formula	space group	functional	remark	magnetic moment per atom [μB/atom]	experimental value
Rh₆Ca₅Ge₆	Im3̄m	r²SCAN	-	0.00	-
WCaO₄	P2/c	r²SCAN	-	0.00	-
CaHBr	P4/nmm	r2SCAN+rVV10	-	0.00	-
ScSi	Pm3̄m	r²SCAN	-	0.00	-
CsAs4O6Cl	R-3m	r2SCAN+rVV10	-	0.00	-
TiBeGe	Pnma	r²SCAN	-	0.00	-
RhO₂H	Fdd2	r2SCAN+rVV10	-	0.00	-
Al₅Tc₂	P4/mbm	r²SCAN	-	0.00	-
Lu6Cu2Sn	Immm	r²SCAN	-	0.00	-
Sr₂KRbF₆	Pmc2₁	r²SCAN	-	0.00	-
Nb₃Ba₄NaO₁₂	R3m	r²SCAN	-	0.00	-
CoCs₃Cl₅	I4/mcm	r2SCAN+U+rVV10	the magnetic order is undecided	0.33	-
SnZnLa	P6₃/mmc	r2SCAN+rVV10	-	0.00	-
La₂PbSe₄	I4̄2d	HSE06+D3	-	0.00	-
FeTlF₄	C2/c	r2SCAN+U	-	0.00	-
Li₂SiN₂	P3̄m1	r²SCAN	-	0.00	-
GdCl3	P63/m	PBE	-	0.00	saturation moment per atom = 1.75 μB
RbFe₂O₄H	Ama2	PBE	-	0.00	-
Fe2AuF3	Imm2	r2SCAN+U	-	0.00	-
ordered Ga₀.₅Al₀.₅P	Pmn2₁	r2SCANh	-	0.00	-
Mn₁₃Na₁₀P₁₂	Pmm2	r²SCAN	the magnetic order is undecided	0.14	-
MoS₂	C2/m	vdW-DF-cx	-	0.00	-
NbAgRb₂Se₄	Fddd	r2SCAN+rVV10	-	0.00	-
LaI	Fm-3m	r2SCAN+rVV10	-	0.00	-
Ta2ReRu	Fm-3m	r²SCAN	-	0.00	-
LiBeBN2	Pc	r²SCAN	-	0.00	-
PdS₂	Pbca	HSE06	-	0.00	-
Li3InGe2	I41/amd	r²SCAN	-	0.00	-
NaLaC₂O₆	Pmc2₁	r²SCAN	-	0.00	-
AuCdRbS₂	Pcca	PBE	-	0.00	-
HfAc₂Te₅	Pnma	r²SCAN	-	0.00	-
MnAsO₄	I4₁md	r2SCAN+rVV10	-	0.66	-